DFT results

Calculations on ordered Cs0.5Li0.5ClF4 (space group C2/m) with r²SCAN yield a nearest neighbours (Cl–F) of 1.80 Å, a nearest neighbours (Li–F) of 1.97 Å and a nearest neighbours (Cs–F) of 2.99 Å.

Calculations on ZrTa2Se6 (space group C2/m) with r²SCAN+rVV10 yield a quadrupole coupling size (Ta) of 1231 MHz and a highest NQR line (Ta) of 262 MHz.

Calculations on Heusler alloy TiRu2Ge with PET-MAD-S 1.6 (machine-learned potential) yield a lowest optical phonon at the zone centre (negative if imaginary) of 196.5 cm⁻¹.

With r²SCAN, we obtain for CeNi5B2 (space group Immm) a volume of 11.2 Å³ per atom.

Calculations on yttrium zirconate (Y2Zr2O7) (space group P2_1) with r²SCAN yield an electron effective mass of 4.20 electron masses.

With r²SCAN+rVV10, we obtain for MnGe2Se4 (space group R-3m) (at T = 300 K) (remark: metallic, and in good metals electrons carry most of the heat; the lattice part leaves out scattering by electrons, so may be too high) a lattice thermal conductivity of 4.0 W/(m K), an isotopically pure lattice thermal conductivity of 4.1 W/(m K), a lattice thermal conductivity in 100 nm grains of 3.1 W/(m K), a lattice thermal diffusivity of 2.2 mm²/s, an isochoric heat capacity of 1.82 MJ/(m³ K) and a heat capacity weighted anharmonic linewidth percent of frequency of 1.4.

Calculations on chlorine trifluoride (ClF3) (space group Cmc2_1) with MACE-MPA-0+D3(BJ) (machine-learned potential) (remark: doubtful: it relaxed to a cell whose proportions differ from the given one's by over 8%) yield a lowest optical phonon at the zone centre (negative if imaginary) of 51.41 cm⁻¹.

With r²SCAN, we obtain for Sr2NiIrZn6 (space group R-3m) a colour CIELAB (L*) of 71, a colour CIELAB (a*) of 0.00, a colour CIELAB (b*) of 0.00 and a colour CIELAB (C*) of 0.00.

With r²SCAN with HSE06 band edges, we obtain for Ti_Al in YAlF6 (space group Fm-3m) a unpaired electrons (charge +1) of 0.00, a unpaired electrons (charge 0) of 1 and a unpaired electrons (charge -1) of 2.

With r²SCAN, we obtain for PdGeSbO6 (space group C2/c) an electron mass (at 20° from [101]) of 0.52 m_e, an electron mass (at 11° from [10−1]) of 1.9 m_e and an electron mass (along b) of 2.8 m_e.

With r²SCAN with HSE06 band edges, we obtain for Cr on Ga's site in GaAlN2 (space group P3m1) a unpaired electrons (charge +3) of 0.00, a unpaired electrons (charge +2) of 1, a unpaired electrons (charge +1) of 2, a unpaired electrons (charge 0) of 3 and a unpaired electrons (charge -1) of 4.

With r²SCAN, we obtain for La2NiPdAs2 (space group P-6m2) a resistivity times mean free path along worst axis of 152 ×10⁻¹⁶ Ω m².

Calculations on S_O (next to 2 Ca and 2 Sn) in Ca3Sn2O7 (space group Cmc2_1) (1 out of 14) with DD-r²SCANH yield a calculated widest gap near the Fermi level of 4.567 eV and a calculated gap between filled and empty levels of 4.567 eV.

Calculations on Mn2PdAu5 (space group Pbam) with r²SCAN yield a states at the Fermi level per eV per atom of its element (Mn 3d) of 0.20, a states at the Fermi level per eV per atom of its element (Pd 4d) of 0.33 and a states at the Fermi level per eV per atom of its element (Au 5d) of 0.13.

With r²SCAN+rVV10, we obtain for Ni(111)/PbI2 monolayer a unrelaxed work of separation of 0.601 J/m², a spacing of 2.54 Å, a work function of the contact of 4.83 eV and a change of vacuum level on adding the sheet of -0.932 eV.

Calculations on NaCuO2 (space group C2/m) with HSE yield an electronic permittivity of 4.56, a refractive index of 2.14, a birefringence of 1.173, a reflectance below the gap of 0.131 and an electronic polarisability of 5.90 Å³ per formula unit.

Calculations on Bi4In2S9 (space group P-3c1) with HSE yield a calculated least direct gap of 1.26 eV, a calculated band gap with spin-orbit coupling of 0.86 eV and a calculated least direct gap with spin-orbit coupling of 0.86 eV.

Calculations on ScAlN2 (space group Pmc21) (at 600 K) with r²SCAN yield a frequency below which heat is carried (50%) of 139 cm-1 and a frequency below which heat is carried (90%) of 329 cm-1.

With r²SCAN with HSE06 band edges, we obtain for Cr_Ge in α-quartz germania (space group P3_121) a zero phonon line (electron capture at charge +1) of 2.90 eV.

With r²SCAN, we obtain for Li2IrSi3 (space group P63/mmc) a field gradient Vzz (Li) of 0.10 ×10²¹ V/m², a field gradient's asymmetry (Li) of 0.00, a quadrupole coupling size (Li) of 0.094 MHz, a highest NQR line (Li) of 0.047 MHz and a field gradient Vzz (Si) of -3.76 ×10²¹ V/m².

Calculations on VNiRuAl (space group F-43m) with r²SCAN yield a formation energy of -0.54 eV per atom.

Calculations on AgCrTe4 (space group P2/m) with r²SCAN+rVV10 yield a field gradient Vzz (Ag) of 7.93 ×10²¹ V/m², a field gradient's asymmetry (Ag) of 0.25, a field gradient Vzz (Cr) of -1.25 ×10²¹ V/m², a field gradient's asymmetry (Cr) of 0.80, a quadrupole coupling size (Cr) of 4.53 MHz and a highest NQR line (Cr) of 2.50 MHz.

With r²SCAN, we obtain for Ca2GaSn2 (space group P4/mbm) an electrons per atom (filled shells, Sn 5p) of 3.3 and a band centre from the Fermi level (filled shells, Sn 5p) of -2.39 eV.

Calculations on Y6GaSi2 (space group Immm) with r²SCAN yield a formation energy of -0.61 eV per atom.